formula; symmetry; theory; density of states N(E) averaged over approximately EF ± 0.2 eV [states/eV per atom]; Fermi velocity averaged over the Fermi surface [10⁵ m/s]; Voigt–Reuss–Hill shear modulus [GPa]; E_Hill [GPa]; c11 [GPa]; c12 [GPa]
trigonal NbTaC2; P-3m1, no. 164; GGA-PBEsol; 0.445; 4.376; 171.3; 432.4; 523.9; 146.1